First-principles data

According to HSE06, the (130) surface of SrLuCuSe3 (Cmcm) (ending in Cu over SrSe, from the bulk band edges) has a surface ionization potential of 4.59 eV.
According to r²SCAN, the (100) surface of BaGd2PdO5 (P4/mbm) (terminated by Gd over 2 O, from the bulk band edges) has a surface ionization potential of 3.98 eV.
At the r²SCAN level, the (10-10) surface of Ca3NbO6 (R-3) shows a surface ionization potential of 5.31 eV.
At the r²SCAN level, the (010) surface of CuCdAlTe3 (Cc) shows a surface ionization potential of 4.92 eV.
At the r²SCAN level, the (310) surface of ZnCN2 (zinc carbodiimide) (I-42d) (terminated by Zn over N, half a layer of C2N4, C, Zn, N and Zn, from the bulk band edges) shows a surface ionization potential of 6.10 eV.
According to PBEsol, the (11-20) surface of K2Na2HgAs2 (R-3m) (thickness t = 10.6 Å) has a surface ionization potential of 3.22 eV.
According to HSE06, the (11-1) surface of Cs3NpO4(OH)2·3H2O (C2/c) (terminated by H over 2 Cs, CsO2, O, OH, 2 H, O3H, H, H and O2H, from the bulk band edges) has a surface ionization potential of 5.85 eV.
According to HSE06, the (0001) surface of hexagonal LaH3O3 (P6_3/m) (thickness t = 3.8 Å) has a surface ionization potential of 6.95 eV.
At the HSE06 level, the (10-11) surface of Sr3ScCrO6 (R-3c) (terminated by half a layer of Cr over O, from the bulk band edges) shows a surface ionization potential of 4.64 eV.
According to r2SCAN+rVV10, the (010) surface of C16H20Cl2FeMnN6O2 (P-1) (terminated by H over N, from the bulk band edges) has a surface ionization potential of 4.84 eV.
According to BEEF-vdW, a sheet of Sn5S2Se8 (C2/m) (2 layers) has a surface ionization potential of 6.33 eV.
At the HSE06 level, the (100) surface of beta-zinc metaphosphate (terminated by O over O, half a layer of O and P, from the bulk band edges) shows a surface ionization potential of 11.59 eV.
According to r²SCAN, the (001) surface of Sr2HfGeO6 (P4/mmm) (terminated by SrO over GeO2, from the bulk band edges) has a surface ionization potential of 3.98 eV.
According to r²SCAN, the (10-1) surface of YSb3Te6 (P2_1/m) has a surface ionization potential of 4.47 eV.
According to r2SCAN+U, the (10-14) surface of La2FeAlO6 (R-3) (terminated by 2 O over La2FeAlO2, from the bulk band edges) has a surface ionization potential of 6.25 eV.
At the r2SCAN+U level, the (010) surface of LaMn2O5 (Pbam) (terminated by 2 O over La, from the bulk band edges) shows a surface ionization potential of 6.77 eV.